Calculated properties

* tetragonal AgHgNaSiTe4 (I-4): DFT (LDA) hole eff. mass (directional harmonic avg.) 0.392 mₑ
* BaNi4Au8 (I4/mmm): DFT (r2SCAN) calculated E_gap 0.00 eV
* SmNiSi (I41md): PBEsol+SOC net magnetization 1.85 Bohr magnetons per atom
* orthorhombic O18Sr5V6 (Cmmm), spin-unpolarized: DFT (r2SCAN) density 5.21 g/cm3, cohesive energy (E_coh) 5.98 eV per atom, DOS(E_F) 0.265 per eV per atom
* cubic LaMg (110) on a hcp Er (10-10) substrate: r2SCAN+rVV10 work of separation (WoS) 1.81 J m-2, shortest interfacial contact distance 3.05 Å, work function of LaMg minus that of Er -0.20 eV
* ZnGeAsP (R3m): DFT (r2SCAN) ε″ (interband, 3 eV) 7.9, ε″ (interband, 5 eV) 17
* tetragonal NbZn5Zr4 (P4/mmm): DFT (r2SCAN) average volume per atom 17.9 A^3/atom
* rhombohedral CaF6Mn (R-3): r2SCAN+U density of states effective mass for electrons 13 mₑ, N_c at 300 K 1.1e+21 cm^-3, splitting between the lowest CB and the next like-spin CB 0.00 eV, spin splitting between the conduction band edges 0.66 eV, hole effective mass m_h* 7.2 mₑ, valence-band density-of-states effective mass 12 mₑ
* amorphous AlMgOx (Al:Mg = 78:22): r2SCAN+rVV10 (remark: a learned potential made the glass) density 3.07 g/cm3
* orthorhombic FeGa2Rh3TiZn (Pmm2), double counting: fixed, kelvin: 600: PBEsol+DMFT at 600 K with a fixed double counting, paramagnetic band gap of the paramagnetic state from DMFT 0.0 eV, DMFT mass renormalization 1.40, DMFT electronic specific heat coefficient per formula unit 7.1 mJ/(mol K²), largest long-lived local moment along one axis in paramagnetic DMFT 0.50 μB, largest DMFT instantaneous local moment m_inst along the spin quantisation axis 1.84 μB
* orthorhombic ordered BiTe0.5S2.5 (Cmcm): r2SCAN+rVV10 energy above the convex hull 122 meV per atom, cohesive energy (E_coh) 3.03 eV per atom, density 4.81 g/cm3, formation energy per atom including spin-orbit coupling -0.079 eV per atom
* tetragonal Cd2MgTe4Zn (I-4): r2SCAN + SOC σ/τ (undoped, 900 K) 0.00034 ×10¹⁸ per Ω m s